{"compound": "W₂Al", "space_group": "#140", "method": "DFT-HSE06", "volume of the unit cell [Å³]": 181.8, "number of formula units Z": 4}
{"compound": "In2AlBN4", "space_group": "R3m", "method": "DFT-HSE06", "unit cell volume (hexagonal axes) [Å³]": 281.4, "number of atoms in the cell": 24}